According to HSEsol, the Mg-Y-In compound MgY₂In (Immm, no. 71) has an average DOS within approximately ±0.4 eV of the Fermi level of 0.515 states/eV per atom.

According to DFT-r2SCAN, the lanthanum indium germanide La₄InGe₂ (I-42d, no. 122) has an absolute value of the nuclear quadrupole coupling constant of indium of 54.1 MHz, a highest zero-field quadrupole resonance frequency of the In nuclei of 9.02 MHz, a principal EFG component V_zz at the Ge site of -3.51 ×10²¹ V/m², an asymmetry parameter of the electric field gradient at Ge of 0.57, an absolute value of the nuclear quadrupole coupling constant of germanium of 16.7 MHz and a highest zero-field quadrupole resonance frequency of the Ge nuclei of 2.70 MHz.

According to DFT-HSE06, the (001) facet of Zn₂TeSe (I-42d, no. 122) (a half-occupied layer of Zn termination above TeSe, from the bulk band edges) has a valence band maximum below the vacuum level of 5.61 eV.

According to DFT-PBEsol, La2CdO2 (I4/mmm) has an average DOS within approximately ±0.2 eV of the Fermi level of 0.646 states/eV per atom, an isotropic shear modulus μ (Hill approximation) of 24.53 GPa, a VRH-averaged elastic modulus E of 64.15 GPa, a c11 of 112.0 GPa, a c12 of 40.51 GPa and a c13 of 39.32 GPa.

According to Boltzmann equation in PET-MAD, on a structure that the potential relaxed and DFT didn't, the strontium bismuth bromide Sr₂BiBr (R-3m, no. 166) (temperature: 300) has a MLIP-BTE average phonon linewidth normalized by frequency at 300 K of 10.44 %.

At the r²SCAN+rVV10 level, RhGeTe4 (C2/m) shows an incompressibility of 56 GPa.

According to DFT-r2SCAN, Cu2MgSiSe4 (I-42m) (at 600 K) has a frequency at which the normalised accumulated lattice thermal conductivity reaches 50% of 30 cm^-1 and a frequency at which the normalised accumulated lattice thermal conductivity reaches 90% of 83 cm^-1.

At the r²SCAN+rVV10 level, C14H14BrNO2 (Cc) shows a per-atom electron population of the occupied N(2p) states of 3.4, an occupied N 2p band center relative to the valence band maximum of -5.31 eV, a per-atom electron population of the occupied Br(4p) states of 5.1 and an occupied Br 4p band center relative to the valence band maximum of -1.27 eV.

According to DFT-PBEsol, the (10-11) facet of iron aluminum germanide Fe₃AlGe (R-3m, no. 166) (film thickness 12.6 Å) has a total magnetic moment per atom of 0.97 μB per atom.

At the DFT-PBEsol level, Ti2ZnGe (I4/mmm) (remark: without LO-TO splitting) shows a top zone-centre optical mode of 297 cm^-1.

According to DFT-r2SCAN, the rubidium iridium tungsten oxide RbIrWO₆ (Imma, no. 74) has a total magnetic moment per atom of 0.00 μB per atom.

At the r²SCAN+rVV10 level, Cs₂C₁₃As₃ (P-3, no. 147) shows an average volume per atom of 22.0 A^3/atom.

According to DFT-r2SCAN, Pd2InSi (P21/c) has a Bader partial charge averaged over Pd sites of -0.65 e, a Bader partial charge averaged over In sites of 0.62 e and a Bader partial charge averaged over Si sites of 0.68 e.

According to DFT-r2SCAN, the La-Rh-Sn compound La₃RhSn (Pnma, no. 62) has a ΔH_f of -0.81 eV atom⁻¹.

According to PET-OMAD-S (machine-learned potential), the rubidium cadmium lead telluride Rb₂CdPbTe₄ (I-42m, no. 121) has a frequency of the lowest Γ-point optical mode (negative values denote imaginary frequencies) of 27.07 cm^-1.

At the DFT-r2SCAN level, Sc2BC2 (I4/mmm) shows a shear modulus of elasticity of 78 GPa and a Young's modulus of elasticity of 199 GPa.